DFT results

compound  symmetry  case  method  result
TaSi2  P3112  W substituting for Si, 1 in 18  DFT (PBEsol)  average DOS within approximately ±0.4 eV of the Fermi level 0.343 states/eV per atom
AuAg2  Immm  (100)-oriented surface, 5.7 Å thick film  DFT (PBEsol)  surface energy σ 1.2 J/m^2
Ag2MnSbS4  Pmn21  -  r2SCAN meta-GGA  average Bader charge of Ag 0.44 e; average Bader charge of Mn 1.22 e; average Bader charge of Sb 1.34 e; average Bader charge of S -0.86 e
Sc5Co  C2/m  under biaxial strain of -1% in the (001) plane  r2SCAN meta-GGA  a-axis length 10.97 Å; cell parameter along the b axis 3.245 Å; lattice parameter c 7.753 Å; calculated density 3.678 g/cm^3; mean NN distance 2.759 Å; min. Co–1NN distance 2.594 Å